DFT results

At the r²SCANh level, rhombohedral CaSn(BO3)2 (R-3, rhombohedral) shows a calculated least direct gap of 6.14 eV, a calculated band gap with spin-orbit coupling of 5.76 eV, a density of 4.20 g/cm³ and an energy above competing phases of -16 meV/atom. As measured, it has a density of 4.22 g/cm³ (nordenskiöldine, dolomite type, calculated from X-ray cell). According to hybrid DFT (HSE06), tetragonal Ba4BiAsO (I4mm, tetragonal) has a calculated least direct gap of 1.12 eV, a calculated band gap with spin-orbit coupling of 0.70 eV and a calculated least direct gap with spin-orbit coupling of 0.70 eV. According to hybrid DFT (HSE06), triclinic C9H12Cl2NO4P (P-1, triclinic) has a calculated least direct gap of 3.45 eV and a calculated band gap with spin-orbit coupling of 3.44 eV. At the hybrid DFT (HSE06) level, rhombohedral AlGeTe (R-3m, rhombohedral) shows a calculated least direct gap of 1.24 eV and a calculated band gap with spin-orbit coupling of 1.18 eV. At the hybrid DFT (HSE06) level, orthorhombic LiCaLaS3 (Pnma, orthorhombic) shows a calculated least direct gap of 2.76 eV and a calculated band gap with spin-orbit coupling of 2.75 eV. According to r²SCAN+rVV10, triclinic C18H13N5 (P-1, triclinic) has a calculated least direct gap of 0.88 eV. At the hybrid DFT (HSE06) level, monoclinic RbNaZn3O4 (Cm, monoclinic) shows a calculated least direct gap of 2.93 eV and a calculated band gap with spin-orbit coupling of 2.93 eV. At the hybrid DFT (HSE06) level, orthorhombic Cs2BiSb2 (Fmmm, orthorhombic) shows a calculated least direct gap of 0.44 eV, a calculated band gap with spin-orbit coupling of 0.42 eV and a calculated least direct gap with spin-orbit coupling of 0.42 eV.